Crystal & Space group & Functional & Conventional cell volume [Å³] & Number of atoms in the cell \\
\hline
SrPO$_{3}$ & I4/mmm, No. 139 & LDA & 212.2 & 20 \\